First-principles data

We ran hybrid DFT (HSE06) on BaCaCoNaN in Imma, orthorhombic and found that its cell volume is 445.7 Å³ and its number of formula units Z is 4.

We ran DFT (r2SCAN) on Eu2Ta2O7Cl2 in C2/m, monoclinic and found that its cell volume is 376.5 Å³ and its number of formula units Z is 2.

We ran DFT (LDA) on MoAl in P6_3/mmc, hexagonal and found that its cell volume (4 atoms) is 59.58 Å³.

When Tl3Ga3Se5Te in Cm is calculated with PET-OMAD-S+D3(BJ) (machine-learned potential), the cell volume is 632.9 Å³ and the number of atoms in the cell is 24.